Calculated properties

compound, theory, result
Pt(100)/AgAlSe2(110), r²SCAN+rVV10, minimum atom–atom distance between film and substrate 2.41 Å; interfacial dipole energy 1.20 eV
SrMg(100)/HgCdTe2(001) [zincblende (100)], r²SCAN+rVV10, minimum atom–atom distance between film and substrate 3.03 Å; interfacial dipole energy -1.41 eV
P63/mmc Cd(0001) on Pn-3m Cu2O(111), r²SCAN+rVV10, minimum atom–atom distance between film and substrate 2.32 Å; interfacial dipole energy -0.462 eV
C2/m Nb6C5(021) on Fm-3m RbF(100), r²SCAN+rVV10, minimum atom–atom distance between film and substrate 2.10 Å; interfacial dipole energy 2.60 eV
Fd-3m TiW(100) [bcc (100)] on P21/m TiS3(10-1), r²SCAN+rVV10, minimum atom–atom distance between film and substrate 2.34 Å; interfacial dipole energy -0.86 eV
TiSb2(110)/Ba2MgWO6(111), r²SCAN+rVV10, minimum atom–atom distance between film and substrate 2.07 Å; interfacial dipole energy 2.57 eV
Fm-3m Cu(100) on I41/a CaWO4(001), r²SCAN+rVV10, minimum atom–atom distance between film and substrate 2.09 Å; interfacial dipole energy 0.804 eV
Cmcm NiB(010) on Pm-3m BaZrO3(100), r²SCAN+rVV10, minimum atom–atom distance between film and substrate 2.04 Å; interfacial dipole energy 2.08 eV
Fm-3m Cu(110) on Ia-3 Sc2O3(110), r²SCAN+rVV10, minimum atom–atom distance between film and substrate 1.93 Å; interfacial dipole energy 1.81 eV
Im-3m Mo(111) on P-3m1 MgAl2C2(0001), r²SCAN+rVV10, minimum atom–atom distance between film and substrate 2.14 Å; interfacial dipole energy 0.96 eV
Zr2Se(100)/La2Hf2O7(110), r²SCAN+rVV10, minimum atom–atom distance between film and substrate 2.03 Å; interfacial dipole energy 1.30 eV
LiAlSi(110)/Cu2O(110), r²SCAN+rVV10, minimum atom–atom distance between film and substrate 1.82 Å
ScPt3(100)/GeS(100), r²SCAN+rVV10, minimum atom–atom distance between film and substrate 2.37 Å; interfacial dipole energy 0.90 eV
body-centered cubic W(100)/BaGeO3(001), r²SCAN+rVV10, minimum atom–atom distance between film and substrate 1.96 Å; interfacial dipole energy 2.81 eV
"CdSnP2(100)/MgGeAs2(100), fit 2", r²SCAN+rVV10, d_min across the interface 2.36 Å
HfC(100)/ScAlN2(010) [wurtzite (10-10)], r²SCAN+rVV10, minimum atom–atom distance between film and substrate 2.34 Å; interfacial dipole energy 1.46 eV